Simulation summary

| compound | space group | functional | remark | magnetic moment [μB/formula unit] |
|---|---|---|---|---|
| hexagonal BiCuSr | P63/mmc, No. 194 | r²SCAN | - | 0.00 |
| Pb4MnTi3O12 | I4mm | r²SCAN | the magnetic order is undecided | 3.0 |
| rhombohedral Rh4ScZn3 | R-3m, No. 166 | r²SCAN | - | 0.00 |
| tetragonal La2Sb4Sr3 | P41212, No. 92 | r²SCAN | - | 0.00 |
| monoclinic K4S10Sn2Zr3 | C2, No. 5 | r²SCAN+rVV10 | - | 0.00 |
| hexagonal GeRuSc | P-62m, No. 189 | r²SCAN+rVV10 | - | 0.00 |
| orthorhombic Pt3Rb2Se6U | Fmmm, No. 69 | r²SCAN+rVV10 | - | 2.00 |
| MnS2 | R-3m | TM | other calculations of this phase find no net moment | 2.99 |
| Pb2ZnI6 | Pm | r²SCAN+rVV10 | - | 0.00 |
| WTaIr2Co4 | Amm2 | LDA | doubtful | 0.00 |
| Co3BeB4 | Pm | GGA-PBE | - | 0.00 |
| rhombohedral As2FK2Pd4 | R-3m, No. 166 | r²SCAN | - | 0.00 |
| orthorhombic Au2S2SnTe | Imm2, No. 44 | r²SCAN+rVV10 | - | 0.00 |
| hexagonal CoGeMn | P63/mmc, No. 194 | GGA-PBEsol | - | 2.86 |
| LiGdS2 | R-3m | r²SCAN | - | 0.00 |
| tetragonal Al4Ti2Y | I4/mmm, No. 139 | r²SCAN | - | 0.00 |